Within DFT-LDA, C2INO in P-1 (at 8 GPa) (remark: doubtful: it relaxed to a cell whose proportions differ from the given one's by over 8%) is found to have a min. optical phonon freq. at Γ (imag. as negative) of 52.82 1/cm.
Within HSE06+D3(BJ), ZrSHCl in R3m (-2.4% uniaxial strain along [1-100]) is found to have a min. optical phonon freq. at Γ (imag. as negative) of 196.7 1/cm.
NbVSi in P4/nmm, no. 129 was studied in MACE-MPA-0 (machine-learned potential), where its min. optical phonon freq. at Γ (imag. as negative) equals 101.2 1/cm.
HfTaNbC2 in Imm2, no. 44 (biaxial ε_∥ = -2%, (001) plane) was studied in MACE-MPA-0 (machine-learned potential), where its min. optical phonon freq. at Γ (imag. as negative) equals 116.6 1/cm.
borazine (BNH2) (at a pressure of 1 GPa) was studied in HSE06+D3(BJ), where its min. optical phonon freq. at Γ (imag. as negative) equals 55.19 1/cm.
Within r2SCAN meta-GGA, GaAl2B2Sb5 in R3m, no. 160 is found to have a min. optical phonon freq. at Γ (imag. as negative) of 40.00 1/cm.
Within r2SCAN meta-GGA, TaMo4 in I4/m, no. 87 (biaxial ε_∥ = +3.6%, (001) plane) is found to have a min. optical phonon freq. at Γ (imag. as negative) of 140.1 1/cm.
Within GGA-PBEsol, TaPd2Ni in P4/mmm, no. 123 (biaxial ε_∥ = -2.4%, (001) plane) is found to have a min. optical phonon freq. at Γ (imag. as negative) of 112.9 1/cm.
Within PET-OMat-S (machine-learned potential), Ba2V3O9 in P21 (+0.75% uniaxial strain along [001]) is found to have a min. optical phonon freq. at Γ (imag. as negative) of 54.78 1/cm.
Within CHGNet 0.3.0 (machine-learned potential), Pb2TiNbO6 in P4/mmm, no. 123 (biaxial ε_∥ = +2%, (001) plane) is found to have a min. optical phonon freq. at Γ (imag. as negative) of -171.9 1/cm.
ordered BeSe0.25Te0.75 in P-4m2, no. 115 (at a pressure of 2 GPa) was studied in PET-OMAD-S (machine-learned potential), where its min. optical phonon freq. at Γ (imag. as negative) equals 75.75 1/cm, its lattice thermal conductivity at 300 K, averaged over x, y and z equals 53.35 W/(m·K), its phonon thermal conductivity perpendicular to the c-axis at 300 K equals 58.36 W/(m·K), its lattice contribution to the c-axis thermal conductivity at 300 K equals 43.33 W/(m·K) and its average κ_L at 300 K (isotopically pure) equals 77.10 W/(m·K).
In2Ga2As3Sb in P3m1, no. 156 (biaxial ε_∥ = +0.5%, (0001) plane) was studied in r2SCAN meta-GGA, where its min. optical phonon freq. at Γ (imag. as negative) equals 31.02 1/cm.
Within r2SCAN meta-GGA, ordered Sn0.25Si0.25Ge0.5 in P3m1, no. 156 (uniaxial ε_[1-100] = +4.5%, ε_⊥ = 0) is found to have a min. optical phonon freq. at Γ (imag. as negative) of 36.07 1/cm.
Within r2SCAN meta-GGA, InGa2As3 in C222 is found to have a min. optical phonon freq. at Γ (imag. as negative) of 60.93 1/cm, a lattice thermal conductivity at 300 K, averaged over x, y and z of 18.41 W/(m·K) and an average κ_L at 300 K (isotopically pure) of 18.53 W/(m·K).
Within HSE06 hybrid DFT, Fe2PtPd in P4/mmm, no. 123 (biaxial ε_∥ = +0.8%, (001) plane) is found to have a min. optical phonon freq. at Γ (imag. as negative) of 126.6 1/cm.
CdAl2S4 in I-4, no. 82 (lattice parameters set to CdAl2Se4 values) was studied in GGA-PBEsol, where its min. optical phonon freq. at Γ (imag. as negative) equals 85.20 1/cm, its one-third of the trace of the high-frequency dielectric tensor equals 4.948, its long-wavelength index of refraction (isotropic average) equals 2.224 and its double refraction (n_e − n_o) equals -0.021.
In4PAsSb2 in R3m was studied in GGA-PBEsol, where its min. optical phonon freq. at Γ (imag. as negative) equals 27.96 1/cm.
RuAl2 in Fm-3m, no. 225 was studied in r2SCAN meta-GGA, where its min. optical phonon freq. at Γ (imag. as negative) equals 259.0 1/cm.
NaRhF6 in R-3, no. 148 was studied in SevenNet-l3i5 (machine-learned potential), where its min. optical phonon freq. at Γ (imag. as negative) equals 71.86 1/cm.
Within SevenNet-l3i5 (machine-learned potential), Hg3PtSn8 in Pm-3m (on the lattice of Zn3PtSn8) is found to have a min. optical phonon freq. at Γ (imag. as negative) of 19.97 1/cm.
Within PET-OMAD-S (machine-learned potential), fluorite-type PtIn2 is found to have a min. optical phonon freq. at Γ (imag. as negative) of 134.9 1/cm.
In5AlP6 in P-4m2, no. 115 was studied in PET-OMat-S (machine-learned potential), where its min. optical phonon freq. at Γ (imag. as negative) equals 48.55 1/cm, its lattice thermal conductivity at 300 K, averaged over x, y and z equals 30.14 W/(m·K), its phonon thermal conductivity perpendicular to the c-axis at 300 K equals 34.24 W/(m·K), its lattice contribution to the c-axis thermal conductivity at 300 K equals 21.94 W/(m·K) and its average κ_L at 300 K (isotopically pure) equals 30.26 W/(m·K).
Co2NiCu3Sn6 in R-3, no. 148 (at a pressure of 8 GPa) was studied in PET-OMAD-S (machine-learned potential), where its min. optical phonon freq. at Γ (imag. as negative) equals 80.00 1/cm.
TaMoW2 in Fm-3m, no. 225 was studied in HSE06 hybrid DFT, where its min. optical phonon freq. at Γ (imag. as negative) equals 175.0 1/cm.
Al2SnTe in I-42d, no. 122 was studied in r2SCAN meta-GGA, where its min. optical phonon freq. at Γ (imag. as negative) equals 63.50 1/cm.
Within GGA-PBEsol, TiMo2AlN4 in P3m1, no. 156 is found to have a min. optical phonon freq. at Γ (imag. as negative) of 79.75 1/cm.
Within WC, Cs2CdH4 in I4/mmm, no. 139 is found to have a min. optical phonon freq. at Γ (imag. as negative) of 26.64 1/cm.
YZrPd2Sb2 in P-3m1, no. 164 was studied in MACE-MPA-0 (machine-learned potential), where its min. optical phonon freq. at Γ (imag. as negative) equals 44.30 1/cm.
Sr2MnO2Cl2 in I4/mmm (-0.8% uniaxial strain along [001]) was studied in r2SCAN meta-GGA, where its min. optical phonon freq. at Γ (imag. as negative) equals 88.59 1/cm.
Hf2Ge in I4/mcm, no. 140 ([110] axis strained uniaxially by +1%) was studied in PET-MAD-S 1.6 (machine-learned potential), where its min. optical phonon freq. at Γ (imag. as negative) equals 82.35 1/cm.
ordered Cd0.75Zn0.25Te in Amm2, no. 38 ([100] axis strained uniaxially by +3%) was studied in HSE06 hybrid DFT, where its min. optical phonon freq. at Γ (imag. as negative) equals 32.14 1/cm.
Within PET-OMAD-S (machine-learned potential), CdInSbSe in R3m, no. 160 is found to have a min. optical phonon freq. at Γ (imag. as negative) of 37.64 1/cm, a lattice thermal conductivity at 300 K, averaged over x, y and z of 5.876 W/(m·K), a phonon thermal conductivity perpendicular to the c-axis at 300 K of 5.721 W/(m·K), a lattice contribution to the c-axis thermal conductivity at 300 K of 6.185 W/(m·K) and an average κ_L at 300 K (isotopically pure) of 5.927 W/(m·K).